Simulation summary

Ni$_{3}$Cr [No. 139] by PET-OMat-S (machine-learned potential) (remark: not the ground state) => volume of the unit cell 87.62 Å³, number of atoms in the cell 8, volume per atom 10.95 Å³
NaNO$_{2}$ [No. 44] by r²SCAN => cell volume V 102.9 Å³, number of atoms in the cell 8
CsRb$_{3}$Sb$_{2}$F$_{10}$ [No. 38] by LDA => volume of the conventional unit cell 580.2 Å³, number of formula units Z 2
LiI [Fm-3m] by r2SCAN+SOC => conventional cell volume (Z = 4) 218.2 Å³
SiGe [P63/mmc] by GFN1-xTB (tight binding) => cell volume (4 atoms) 74.31 Å³
Na$_{6}$ZnSn$_{2}$ [No. 12] by PBEsol => unit-cell volume (18 atoms) 495.6 Å³
In2SbAs [P3m1] by r²SCAN => volume of the unit cell (4 atoms) 127.3 Å³
NdAuAl [No. 62] by r²SCAN => unit cell volume (Z = 4) 266.4 Å³
ScBrI2 [Cm] by BEEF-vdW => unit-cell volume (8 atoms) 396.0 Å³
Ti$_{4}$N [No. 221] by r²SCAN => unit cell volume 71.89 Å³, number of atoms in the cell 5
SrCu4Sn2 [I4/mcm] by r²SCAN => unit-cell volume (28 atoms) 518.0 Å³
beta-Si3N4 [P63/m] by PET-OMat-S (machine-learned potential) => unit cell volume (Z = 2) 148.6 Å³
MnFe$_{5}$Ni$_{4}$ [No. 47] by MEAM (force field) => volume of the conventional unit cell (Z = 1) 116.3 Å³
MgSc$_{3}$N [No. 221] by OFR2 => unit-cell volume 90.58 Å³, number of formula units Z 1
Ba2ZnSeO6 [Fm-3m] by MN15 => unit cell volume 494.6 Å³, number of atoms in the cell 40
Mg$_{2}$Hg$_{2}$Zn$_{3}$CdS$_{8}$ [No. 6] by PBEsol => unit cell volume (16 atoms) 355.3 Å³